When C7H5Cl2FN2O3 (No. 2) is calculated with r2SCAN+rVV10, the second-order elastic constant C45 is -0.3 GPa, the second-order elastic constant C46 is -1.3 GPa and the second-order elastic constant C56 is -4.4 GPa.
We ran r2SCAN on UPd2Sn (No. 62) and found that its D(EF) is 0.77 per eV per atom.
We ran PET-OMat-S (machine-learned potential) on CaCoGeSi2 (I4mm) and found that its softest optical mode frequency at q = 0 (negative if unstable) is 114.5 cm⁻¹.
We ran r2SCAN on Sr2Cu3AgSn4 (No. 115) and found that its bare conduction-electron plasma energy Ep is 5.56 eV, its minimum unscreened plasma energy over polarizations is 4.84 eV, its lowest plasmon frequency is 11.80 eV, its plasmonic FOM (−Re ε/Im ε) at 633 nm is 0.97, its total solar absorptance of an opaque surface is 36 % and its fraction of daylight transmitted by a 10-nm-thick film is 50 %.